Calculated properties

| Formula | Symmetry | Theory | Result |
|---|---|---|---|
| LiMn3Ni4O12 | Im-3 | PBE+U | cell volume V (40 atoms) 394.4 Å³ |
| C2Si2SnTi | P3m1 | PET-OMat-S (machine-learned potential) | cell volume V (Z = 1) 86.60 Å³ |
| TiSn2S6 | R-3 | rVV10 | cell volume V (hexagonal axes, Z = 3) 606.6 Å³ |
| FeLu2MnO6 | P21/c | r2SCAN meta-GGA | cell volume V 217.8 Å³; number of atoms in the cell 20 |
| BaScF5 | P4/nmm | r2SCAN+rVV10 | cell volume V 194.6 Å³; number of formula units Z 2 |
| HfPd | Cmcm | PET-OMat-S (machine-learned potential) | cell volume V (Z = 4) 149.6 Å³ |
| C2Ge2Sn | Imm2 | r2SCAN+rVV10 | cell volume V 327.9 Å³; number of atoms in the cell 20 |
| AlN6Sc5 | Cmmm | r2SCAN meta-GGA | cell volume V (24 atoms) 264.5 Å³ |
| B2 ClCs | - | r2SCAN meta-GGA | cell volume V (2 atoms) 71.46 Å³ |
| C2CrN2Ni5 | Cm | CHGNet 0.3.0 (machine-learned potential) | cell volume V (Z = 2) 180.0 Å³; volume per atom 8.998 Å³ |
| CuPtSnZr | F-43m | DFT (PBEsol) | cell volume V (Z = 4) 273.8 Å³ |
| Cs2HfNa2S4 | C222 | AM05 | cell volume V (18 atoms) 623.2 Å³ |